compound, symmetry, system, theory, remark, result
orthorhombic ZrCaO3, -, -, DFT (r2SCAN), -, lowest E_f (antisite pair) 1.96 eV
Co3PdGa4, Pmmm, -, DFT (r2SCAN), -, stiffness matrix element C44 38.8 GPa; stiffness matrix element C55 92.0 GPa; stiffness matrix element C66 94.3 GPa
C, Fd-3m, Be on C's site next to Sn on C's site, DFT (r2SCAN), -, (1+/0) defect level above the top of the valence band 0.20 eV; (0/1−) defect level above the top of the valence band 4.37 eV; (1−/2−) defect level above the top of the valence band 4.78 eV
RuPdCaGe2, "I-4m2, #119", -, DFT (r2SCAN), -, ΔE_f -0.7 eV per atom
In2TlMg3La3, "P-62m, #189", -, DFT (r2SCAN), -, absorption cross section per unit volume of a small sphere in water from 400 to 700 nm 17 μm²/μm³; absorption cross section per unit volume of a small sphere in water from 700 to 1350 nm 3.4 μm²/μm³
Nb2B, "R3m, #160", in the Zr2B lattice, SevenNet-l3i5 (machine-learned potential), -, minimum optical phonon frequency ω_min at the Γ point (imaginary modes negative) 48.71 1/cm
Ga6P2As3Sb, "Pmm2, #25", "In dopant on a Ga site (site 1 of 4), substituted fraction x = 1/12", DD-r2SCANH, -, theoretical largest spacing between adjacent energy levels near the Fermi level 1.047 eV; theoretical HOMO-LUMO energy gap ΔE_HL 1.047 eV
RbCsTe, "P4/nmm, #129", "(001) biaxial strain, ε = -1.5%", DFT (r2SCAN), -, "minimum optical phonon frequency ω_min at the Γ point (imaginary modes negative) 40.98 1/cm; orientationally averaged electronic relative permittivity ε_r,∞ 3.276; n_∞ (orientational average) 1.810; optical birefringence (extraordinary minus ordinary) 0.009"
Cu2BeGeTe4, "I-42m, #121", in the BeCu2SiTe4 lattice, DFT (PBEsol), without LO-TO splitting, top zone-centre optical mode 489 1/cm
ZrSc6Y, "P-6m2, #187", "(0001) surface plane, top layer YSc3, then Sc3Zr", DFT (r2SCAN), -, work function Φ 3.7 eV
Ta2YLaO8, "P2, #3", "(001) biaxial strain, ε = -1.2%", DFT (r2SCAN), -, "minimum optical phonon frequency ω_min at the Γ point (imaginary modes negative) 110.8 1/cm; orientationally averaged electronic relative permittivity ε_r,∞ 4.347; n_∞ (orientational average) 2.085"
orthorhombic VSmO3, -, -, r2SCAN+U, -, "RMS atomic displacement (Sm, a axis, 298 K) 0.064 Å; u_rms(Sm) along b at 298 K 0.066 Å; Sm c-axis RMS displacement at 298 K 0.069 Å; RMS atomic displacement (V, a axis, 298 K) 0.056 Å; u_rms(V) along b at 298 K 0.056 Å; V c-axis RMS displacement at 298 K 0.057 Å"
CuBeGaSe3, Cm, "F on Se's site, site 2a at 0.49 0 0.73", r2SCAN with HSE06 band edges, further charges may be stable, "ZPL position for electron capture by a center of charge +1 1.03 eV; lattice reorganization energy λ (e⁻ capture, initial q = +1) 0.94 eV; ⟨ħω⟩ (e⁻ capture, initial q = +1) 26 meV; lower limit on the Huang–Rhys factor for electron capture by a center of charge +1 35.3; classical barrier height E_b for radiationless electron capture at defect charge +1 0.00 eV"
YLa3Se6, "P21/c, #14", "Se vacancy, Wyckoff 4e, x = 0.26, y = 0.68, z = 0.08", r2SCAN+rVV10 with HSE06 band edges, -, no. of unpaired electrons for defect charge +2 0.00; no. of unpaired electrons for defect charge +1 1; no. of unpaired electrons for defect charge -1 1
Zr2CSb, P63/mmc, -, PBEsol+SOC, -, superconducting energy gap 0.19 meV; relative spread of SC gap values 53 %; London penetration depth λ_L 49 nm; coherence length 420 nm; phonon-enhanced Sommerfeld coefficient 7.2 mJ/(K² mol of formula units); density of states at the Fermi level for both spins 0.51 per eV per atom
MnTlCsCl4, "P21/m, #11", -, r2SCAN+U+rVV10, -, m_h* (∥ b) 0.77 m₀; m_h* (∥ a) 13 m₀
MoNbO4, "P212121, #19", -, r2SCAN+U, -, theoretical E_g^dir 1.23 eV; theoretical SOC-corrected band gap 1.18 eV
Ir2PtNi, I-4m2, +0.75% biaxial strain in the (001) plane, DFT (PBEsol), -, minimum optical phonon frequency ω_min at the Γ point (imaginary modes negative) 143.0 1/cm
ZnBa5I4, "I4/m, #87", -, r2SCAN+rVV10, -, net spin moment 0.0 μB per atom
In2BaAs2, "P2/m, #10", -, HSE06+SOC, -, undoped Seebeck coefficient α at 600 K (scattering rate ∝ DOS) -554 uV/K; undoped Seebeck coefficient α at 900 K (scattering rate ∝ DOS) -374 uV/K
"melt-quenched amorphous HfSiSrOxNy (Hf:Si:Sr = 63:31:6, O:N = 67:33)", -, -, r2SCAN+rVV10, a learned potential made the glass, mass density ρ_m 7.356 g/cm³; modulus of elasticity 140.096 GPa; average number of nearest neighbors per cation 5.438; average bond length d_avg 2.064 Å; per-atom formation energy -2.779 eV per atom
InPd6As, "P4/mmm, #123", -, DFT (r2SCAN), -, palladium 4d occupation number per atom 9.3; normalized first moment of the occupied Pd 4d projected density of states about E_F -2.69 eV; indium 5s occupation number per atom 1.1; normalized first moment of the occupied In 5s projected density of states about E_F -5.99 eV; indium 5p occupation number per atom 1.9; normalized first moment of the occupied In 5p projected density of states about E_F -3.76 eV
CuNi2Co, "Pmmm, #47", -, hybrid DFT (HSE06), -, theoretical E_gap 0.0 eV
RhMnZr2, "P4/mmm, #123", -, DFT (r2SCAN), -, imaginary part of the interband dielectric function at 0.5 eV 42; imaginary part of the interband dielectric function at 0.75 eV 41; imaginary part of the interband dielectric function at 1 eV 34; imaginary part of the interband dielectric function at 1.25 eV 29; imaginary part of the interband dielectric function at 1.5 eV 24; imaginary part of the interband dielectric function at 2 eV 18